First-principles data

At the r2SCAN+rVV10 level, rhombohedral BaGa (R-3m) shows an electrons per atom (filled shells, Ba 5p) of 6.0, a band centre from the Fermi level (filled shells, Ba 5p) of -14.22 eV, an electrons per atom (filled shells, Ga 4s) of 1.2, a band centre from the Fermi level (filled shells, Ga 4s) of -6.32 eV, an electrons per atom (filled shells, Ga 4p) of 2.8 and a band centre from the Fermi level (filled shells, Ga 4p) of -2.12 eV.

According to r2SCAN+rVV10, monoclinic C15H16N2O5 (P21) has an electrons per atom (filled shells, C 2p) of 2.8, a band centre from the valence band top (filled shells, C 2p) of -4.69 eV, an electrons per atom (filled shells, H 1s) of 0.6, a band centre from the valence band top (filled shells, H 1s) of -6.03 eV, an electrons per atom (filled shells, O 2p) of 4.5 and a band centre from the valence band top (filled shells, O 2p) of -3.76 eV.

According to r2SCAN meta-GGA, monoclinic Li4GeIrO6 (C2) has an electrons per atom (filled shells, O 2p) of 5.1 and a band centre from the valence band top (filled shells, O 2p) of -4.16 eV.

According to r2SCAN meta-GGA, tetragonal BaPt2In2 (I4/mmm) has an electrons per atom (filled shells, In 5p) of 2.2 and a band centre from the Fermi level (filled shells, In 5p) of -2.98 eV.

According to r2SCAN meta-GGA, LiHgInF6 (P42nm) has an electrons per atom (filled shells, Hg 5d) of 9.9, a band centre from the valence band top (filled shells, Hg 5d) of -3.52 eV, an electrons per atom (filled shells, In 5s) of 0.4, a band centre from the valence band top (filled shells, In 5s) of -4.91 eV, an electrons per atom (filled shells, In 5p) of 0.5 and a band centre from the valence band top (filled shells, In 5p) of -3.26 eV.

At the r2SCAN meta-GGA level, tetragonal Ag15AuIn4 (P4/mmm) shows an electrons per atom (filled shells, Ag 4d) of 9.8, a band centre from the Fermi level (filled shells, Ag 4d) of -5.03 eV, an electrons per atom (filled shells, Au 5d) of 9.8, a band centre from the Fermi level (filled shells, Au 5d) of -4.27 eV, an electrons per atom (filled shells, In 5s) of 1.4 and a band centre from the Fermi level (filled shells, In 5s) of -5.96 eV.

At the r2SCAN meta-GGA level, Sc2Pd3Sn2 (R3m) shows an electrons per atom (filled shells, Sn 5p) of 3.1 and a band centre from the Fermi level (filled shells, Sn 5p) of -2.88 eV.

According to r2SCAN meta-GGA, orthorhombic CoIr5Al6 (Cmmm) has an electrons per atom (filled shells, Co 3d) of 8.0, a band centre from the Fermi level (filled shells, Co 3d) of -2.14 eV, an electrons per atom (filled shells, Ir 5d) of 8.2, a band centre from the Fermi level (filled shells, Ir 5d) of -3.84 eV, an electrons per atom (filled shells, Al 3p) of 2.2 and a band centre from the Fermi level (filled shells, Al 3p) of -5.21 eV.

At the r2SCAN meta-GGA level, tetragonal RuRh2Pt (P4/mmm) shows an electrons per atom (filled shells, Ru 4d) of 7.1, a band centre from the Fermi level (filled shells, Ru 4d) of -3.29 eV, an electrons per atom (filled shells, Rh 4d) of 8.1, a band centre from the Fermi level (filled shells, Rh 4d) of -3.07 eV, an electrons per atom (filled shells, Pt 5d) of 8.9 and a band centre from the Fermi level (filled shells, Pt 5d) of -3.65 eV.

At the r2SCAN meta-GGA level, orthorhombic Na2SeO4 (disodium selenate) (Fddd) shows an electrons per atom (filled shells, Se 4p) of 1.4, a band centre from the valence band top (filled shells, Se 4p) of -4.96 eV, an electrons per atom (filled shells, O 2p) of 5.0 and a band centre from the valence band top (filled shells, O 2p) of -1.88 eV.

According to r2SCAN+rVV10, monoclinic C6H6NO6PZn (P21/m) has an electrons per atom (filled shells, N 2p) of 3.6, a band centre from the valence band top (filled shells, N 2p) of -4.56 eV, an electrons per atom (filled shells, H 1s) of 0.5, a band centre from the valence band top (filled shells, H 1s) of -6.40 eV, an electrons per atom (filled shells, Zn 3d) of 10 and a band centre from the valence band top (filled shells, Zn 3d) of -3.77 eV.

At the r2SCAN meta-GGA level, Mg2NiAg (P4/mmm) shows an electrons per atom (filled shells, Ni 3d) of 9.1, a band centre from the Fermi level (filled shells, Ni 3d) of -1.75 eV, an electrons per atom (filled shells, Ag 4d) of 9.9 and a band centre from the Fermi level (filled shells, Ag 4d) of -5.37 eV.

At the r2SCAN meta-GGA level, cubic GaMo4Te4Se4 (F-43m) shows an electrons per atom (filled shells, Ga 4s) of 1.1, a band centre from the valence band top (filled shells, Ga 4s) of -7.52 eV, an electrons per atom (filled shells, Ga 4p) of 2.0, an electrons per atom (filled shells, Mo 4d) of 5.2, a band centre from the valence band top (filled shells, Mo 4d) of -2.29 eV and an electrons per atom (filled shells, Te 5s) of 1.7.

At the r2SCAN meta-GGA level, triclinic AgCd2TeO6 (P1) shows an electrons per atom (filled shells, Ag 4d) of 9.4, a band centre from the valence band top (filled shells, Ag 4d) of -2.99 eV, an electrons per atom (filled shells, Cd 4d) of 9.9, a band centre from the valence band top (filled shells, Cd 4d) of -6.80 eV, an electrons per atom (filled shells, Te 5s) of 0.7 and a band centre from the valence band top (filled shells, Te 5s) of -9.96 eV.

At the r2SCAN meta-GGA level, monoclinic Sr8ZnSn2 (C2/m) shows an electrons per atom (filled shells, Zn 3d) of 10, a band centre from the Fermi level (filled shells, Zn 3d) of -7.03 eV, an electrons per atom (filled shells, Sn 5s) of 1.8, a band centre from the Fermi level (filled shells, Sn 5s) of -7.13 eV, an electrons per atom (filled shells, Sn 5p) of 4.4 and a band centre from the Fermi level (filled shells, Sn 5p) of -1.70 eV.

According to r2SCAN meta-GGA, Sc3Cu3Bi4 (I-43d) has an electrons per atom (filled shells, Sc 3d) of 1.8, a band centre from the valence band top (filled shells, Sc 3d) of -1.90 eV, an electrons per atom (filled shells, Cu 3d) of 9.7, a band centre from the valence band top (filled shells, Cu 3d) of -3.56 eV, an electrons per atom (filled shells, Bi 6s) of 1.8 and a band centre from the valence band top (filled shells, Bi 6s) of -11.20 eV.

According to r2SCAN+rVV10, C10H8N2O4Zn (P-1) has an electrons per atom (filled shells, N 2p) of 2.7, a band centre from the valence band top (filled shells, N 2p) of -6.93 eV, an electrons per atom (filled shells, H 1s) of 0.7, a band centre from the valence band top (filled shells, H 1s) of -6.34 eV, an electrons per atom (filled shells, Zn 3d) of 10 and a band centre from the valence band top (filled shells, Zn 3d) of -4.72 eV.

According to r2SCAN meta-GGA, Sc4NiRh2Au (R-3m) has an electrons per atom (filled shells, Au 5d) of 9.5 and a band centre from the Fermi level (filled shells, Au 5d) of -5.64 eV.

At the r2SCAN+U level, La2NiIrO6 (P-1) shows an electrons per atom (filled shells, Ir 5d) of 6.7, a band centre from the valence band top (filled shells, Ir 5d) of -3.53 eV, an electrons per atom (filled shells, O 2p) of 4.9 and a band centre from the valence band top (filled shells, O 2p) of -3.89 eV.

At the r2SCAN meta-GGA level, tetragonal ordered Ba3In0.5Al0.5 (I4/mmm) shows an electrons per atom (filled shells, Ba 5p) of 6.0, a band centre from the Fermi level (filled shells, Ba 5p) of -14.58 eV, an electrons per atom (filled shells, In 5s) of 1.7, a band centre from the Fermi level (filled shells, In 5s) of -5.07 eV, an electrons per atom (filled shells, In 5p) of 3.0 and a band centre from the Fermi level (filled shells, In 5p) of -0.99 eV.

According to r2SCAN meta-GGA, Ti4MnIr3 (I4/mmm) has an electrons per atom (filled shells, Ti 3d) of 2.8, a band centre from the Fermi level (filled shells, Ti 3d) of -3.07 eV, an electrons per atom (filled shells, Mn 3d) of 6.0, a band centre from the Fermi level (filled shells, Mn 3d) of -1.85 eV, an electrons per atom (filled shells, Ir 5d) of 7.9 and a band centre from the Fermi level (filled shells, Ir 5d) of -4.09 eV.

According to r2SCAN meta-GGA, hexagonal Y10Ga3Si3 (P-62m) has an electrons per atom (filled shells, Si 3p) of 3.2 and a band centre from the Fermi level (filled shells, Si 3p) of -2.02 eV.

At the r2SCAN+rVV10 level, orthorhombic TaSe2S (Cmcm) shows an electrons per atom (filled shells, Ta 5d) of 3.8, an electrons per atom (filled shells, Se 4p) of 4.2, a band centre from the Fermi level (filled shells, Se 4p) of -2.90 eV, an electrons per atom (filled shells, S 3p) of 4.4 and a band centre from the Fermi level (filled shells, S 3p) of -2.87 eV.

According to r2SCAN meta-GGA, Nb2FeB2 (P4/mbm) has an electrons per atom (filled shells, Nb 4d) of 4.2, a band centre from the Fermi level (filled shells, Nb 4d) of -2.98 eV, an electrons per atom (filled shells, Fe 3d) of 6.6, a band centre from the Fermi level (filled shells, Fe 3d) of -2.42 eV, an electrons per atom (filled shells, B 2p) of 2.6 and a band centre from the Fermi level (filled shells, B 2p) of -3.70 eV.